## Sn3N4 (P31c)
PBE results
volume of the unit cell (28 atoms): 487.5 Å³

## TlAgO2 (R-3m)
SevenNet-0 (machine-learned potential) results
unit-cell volume (hexagonal axes): 205.2 Å³
number of formula units Z: 3

## Ga2RhY2 (C2/m)
r2SCAN results
cell volume: 422.6 Å³
number of atoms in the cell: 20

## Bi2Ba4O (I4mm)
mBEEF results
cell volume: 533.3 Å³
number of formula units Z: 2

## SnAgNb4C2 (P-6m2)
r2SCAN results
conventional cell volume (Z = 1): 124.4 Å³
volume per atom: 15.55 Å³

## GaPd7Mn13 (Imm2)
r2SCAN results
unit cell volume (Z = 2): 618.2 Å³

## SrNp2F12 (I4/mcm)
r2SCAN results
volume of the unit cell: 971.4 Å³
number of atoms in the cell: 60

## CuAgHf (I4mm)
AM05 results
volume of the unit cell: 97.35 Å³
number of formula units Z: 2
volume per atom: 16.22 Å³

## PuGe2 (P6/mmm)
LDA results
remark: not the ground state
volume of the unit cell: 58.60 Å³
number of formula units Z: 1

## Cu2ScYGe2 (P3m1)
SevenNet-l3i5 (machine-learned potential) results
cell volume V (6 atoms): 107.1 Å³

## TiNbO4 (Cmmm)
MACE-MPA-0 (machine-learned potential) results
unit cell volume (Z = 2): 138.3 Å³

## Ag2Zn2Pt (Cm)
HSE06 results
conventional cell volume (Z = 2): 156.6 Å³
volume per atom: 15.66 Å³

## YSc (P-6m2)
LDA results
cell volume: 52.24 Å³
number of atoms in the cell: 2

## Cd2V2O7 (C2/m)
PBE+U results
unit cell volume (Z = 2): 327.4 Å³

## Ti3NbV2Bi2 (I4mm)
r2SCAN results
cell volume (16 atoms): 286.9 Å³

## Ra5IrBr5 (C2/m)
r2SCAN+rVV10 results
cell volume (Z = 2): 968.0 Å³

## BaP (C2/m)
SG4 results
cell volume (Z = 4): 233.1 Å³

## VZr15O32 (P1)
r2SCAN+U results
conventional cell volume: 563.0 Å³
number of atoms in the cell: 48
volume per atom: 11.73 Å³

## Th2Rb2Te5 (Cmce)
r2SCAN+rVV10 results
unit cell volume: 1336 Å³
number of atoms in the cell: 36

## chalcopyrite AlAgS2
r2SCAN results
volume of the conventional unit cell (16 atoms): 338.6 Å³

## Al5NiCo (Cm)
MACE-MPA-0 (machine-learned potential) results
cell volume (14 atoms): 193.5 Å³
volume per atom: 13.82 Å³

## Al4In3LiCa2 (P-4m2)
PBEsol results
cell volume (Z = 1): 226.6 Å³

## CdSnSSe (Pmm2)
PBE results
volume of the unit cell: 128.5 Å³
number of formula units Z: 1

## AuPd4B (C2/m)
r2SCAN results
conventional cell volume: 171.5 Å³
number of formula units Z: 2
volume per atom: 14.29 Å³